Computed values

| Compound | Space group | Functional | Result |
|---|---|---|---|
| Sr5BaO6 | C2/m | PBEsol | min. optical phonon freq. at Γ (imag. as negative) 90.06 cm⁻¹; relative permittivity εr (electronic contribution, averaged over directions) 3.956; long-wavelength refractive index n∞ averaged over polarisation directions 1.989 |
| CaBiInCl6 | P-31c | r²SCAN+rVV10 | electron effective mass in the ab plane 1.6 m_0; conduction-band effective mass along c 1.4 m_0 |